When AlPt3Ti (C2/c, monoclinic) is calculated with r²SCAN, the states at the Fermi level is 0.37 per eV per atom. We ran r2SCAN+rVV10 on Fm-3m CoSi2(110) on P213 CoSi(110) and found that its work of separation is 2.87 J/m², its shortest distance across is 2.23 Å and its contact potential is -0.10 eV. When glassy Si0.57Ca0.17B0.14Ti0.12O1.76 is calculated with r²SCAN (remark: a learned potential made the glass), the static dielectric constant is 6.70. When BaSr5Bi4 (C2/m) is calculated with r2SCAN+rVV10, the permittivity at 633 nm (ε1) is 12 and the permittivity at 633 nm (ε2) is 7.7. When the Ba2SnZn (1 1 0) surface (Fm-3m, cubic) (8.7 Å thick film) is calculated with r²SCAN (remark: doubtful: it includes the strain energy of another functional's geometry), the surface energy is 0.5 J/m2. When B31 rhodium monosilicide is calculated with r²SCAN, the elastic constant (C44) is 123 GPa, the elastic constant (C55) is 122 GPa and the elastic constant (C66) is 97.0 GPa. We ran r2SCAN+rVV10 on InK3Np2S6 (C2/m, monoclinic) and found that its site moments (In) is 0.04 μB and its site moments (Np) is 3.63 μB. We ran r²SCAN on Mo2Fe3Ni (P63/mmc) and found that its electrons per atom (filled shells, Mo 4d) is 5.4, its band centre from the Fermi level (filled shells, Mo 4d) is -2.47 eV, its electrons per atom (filled shells, Fe 3d) is 6.7, its band centre from the Fermi level (filled shells, Fe 3d) is -2.82 eV, its electrons per atom (filled shells, Ni 3d) is 8.8 and its band centre from the Fermi level (filled shells, Ni 3d) is -2.32 eV. We ran PBEsol on Al2GaIn5Sb8 (Cm, monoclinic) (under biaxial strain of +1% in the (001) plane) and found that its volume is 26 Å³/atom. We ran HSEsol on Al31Ge2Sb15As16 (P1) and found that its calculated band gap is 1.3 eV. When Mo2SSe2Te (Pm, monoclinic) (under biaxial strain of -2% in the (001) plane) is calculated with rVV10 (remark: without LO-TO splitting), the highest zone-center phonon frequency is 384 cm-1. We ran r²SCAN on La2Co2Ni (C2/m) and found that its states at the Fermi level is 0.64 per eV per atom.